Simulation summary

Task: estimate the r2SCAN+rVV10 result for Ba6N3H2I in P-3m1.
Answer: energy separation between the two highest valence bands 0.01 eV

Q: What does r2SCAN+rVV10 give for InSeS in P21/c?
A: The energy separation between the two highest valence bands is 0.00 eV.